Calculated properties

* rhombohedral Ca3Au4Sn in R-3m: r²SCAN (remark: metallic, and in good metals electrons carry most of the heat) bulk modulus divided by modulus of rigidity 3.78, longitudinal sound velocity 2.97 km/s, sound velocity vT (shear mode) 1.31 km/s, mean sound velocity vm 1.48 km/s, θ_Debye 156 K, minimum lattice thermal conductivity κ_min 0.39 W/m-K
* SrNi3Zn9 in C2/m: r²SCAN (remark: metallic, and in good metals electrons carry most of the heat) bulk modulus divided by modulus of rigidity 2.77, longitudinal sound velocity 4.40 km/s, sound velocity vT (shear mode) 2.17 km/s, mean sound velocity vm 2.44 km/s, θ_Debye 297 K, minimum lattice thermal conductivity κ_min 0.81 W/m-K
* rhombohedral Ca2Zr7O16 in R-3: r²SCAN closest Zr–O contact distance 2.03 Å, closest Ca–O contact distance 2.43 Å
* tetragonal Y2RhPt3Si4 in P-4m2: r²SCAN abs. cross section per particle volume (small sphere in water, 400–700 nm) 18 μm²/μm³, abs. cross section per particle volume (small sphere in water, 700–1350 nm) 7.5 μm²/μm³
* tetragonal Sr2PbTiO6 in P4mm: MACE-MPA-0 (machine-learned potential) (remark: doubtful: it relaxed to a cell whose proportions differ from the given one's by over 8%) formation energy -2.53 eV/atom
* orthorhombic AgC4N3 in Ima2: r2SCAN+rVV10 4d-projected electron count per Ag site in the occupied bands 9.8, occupied Ag 4d band centre relative to the VBM -1.81 eV, 2p-projected electron count per C site in the occupied bands 2.5, occupied C 2p band centre relative to the VBM -5.85 eV, 2p-projected electron count per N site in the occupied bands 3.6, occupied N 2p band centre relative to the VBM -4.41 eV
* triclinic CuTiPSe5 in P-1, N incorporated on the Se sublattice, Wyckoff position 2i (0.06, 0.23, 0.53), at the chemical potential limit that most favours the defect: r2SCAN+rVV10 with HSE06 band edges (remark: further charges may be stable) energy of defect formation with the Fermi level at the gap centre 1.68 eV
* tetragonal W2RhPt in P4/mmm: r²SCAN perceptual lightness L* 82, CIE 1976 a* coordinate 0.00, color parameter b* 1, C*ab 1